K2SnSeTe in P21/m
functional: DFT-PBEsol
conduction-band effective mass: 0.33 m_e

MnO7P2 in No. 2
functional: r²SCAN+U
conduction-band effective mass: 1.80 m_e

copper magnesium vanadium oxide CuMg2V2O8 in No. 14
functional: DFT-r2SCAN
conduction-band effective mass: 4.80 m_e

HfZrMo4O16 in C2
functional: DFT-r2SCAN
conduction-band effective mass: 1.63 m_e

Ag2BeGeS4 in No. 82
functional: DFT-r2SCAN
conduction-band effective mass: 0.26 m_e

potassium copper telluride K3CuTe2 in No. 167
functional: r²SCAN+rVV10
conduction-band effective mass: 0.35 m_e

RbIO2F2 (rubidium difluoroiodate) in No. 29
functional: DFT-r2SCAN
conduction-band effective mass: 1.60 m_e

rubidium lanthanum manganese sulfide RbLaMnS3 in No. 63
functional: r²SCAN+rVV10
conduction-band effective mass: 2.50 m_e